First-principles data

Q: What does GGA-PBEsol give for RuScZn5 (P4/mmm, No. 123) (in the unit cell of ScRuAl5)?
A: The density of states within about 0.2 eV of the Fermi level is 0.675 states/eV per atom, the elastic constant C11 is 112.9 GPa, the elastic constant C12 is 37.46 GPa, the elastic constant C13 is 84.33 GPa, the elastic constant C33 is 90.22 GPa and the elastic constant C44 is 55.63 GPa.